First-principles data

r2SCAN+rVV10 gives a-Te-Si-Ge-As (20 at.% Si, 19 at.% Ge and 15 at.% As, balance Te) (remark: a learned potential made the glass) a density of 4.816 g/cm³, a Young's modulus of 27.305 GPa, a mean coordination of 2.926, a mean bond length of 2.564 Å and a formation energy of 0.056 eV/atom. r2SCAN+rVV10 gives VAlO<sub>4</sub> (No. 148) a density of 3.35 g/cm³, an energy above competing phases of 111 meV/atom and a cohesive energy of 6.13 eV/atom. r²SCAN gives Sc<sub>11</sub>Y (No. 191) a density of 3.12 g/cm³. r²SCAN gives Co<sub>4</sub>Hf<sub>3</sub>Sb<sub>3</sub> (No. 156) a density of 11.07 g/cm³, an energy above competing phases of 149 meV/atom, a cohesive energy of 5.04 eV/atom and a states at Fermi level of 0.16 per eV per atom. r²SCAN gives ordered Ba<sub>0.5</sub>Sr<sub>0.5</sub>Hf<sub>0.5</sub>Zr<sub>0.5</sub>O<sub>3</sub> (No. 4) a density of 6.87 g/cm³. r²SCAN predicts that ordered CaGa<sub>2</sub>Se<sub>1.5</sub>S<sub>2.5</sub> (No. 6) has a density of 3.829 g/cm³, a mean distance to the nearest neighbour of 2.412 Å, a lattice constant a of 5.947 Å, a lattice constant b of 10.39 Å, a lattice constant c of 6.055 Å and a β of the conventional cell of 118.8 °. r²SCAN predicts that SnPd<sub>5</sub>As (No. 123) has a density of 10.59 g/cm³, an energy above competing phases of -31 meV/atom, a cohesive energy of 4.27 eV/atom and a states at Fermi level of 0.49 per eV per atom. r²SCAN gives Mn3Fe2 (P4132) a density of 7.00 g/cm³.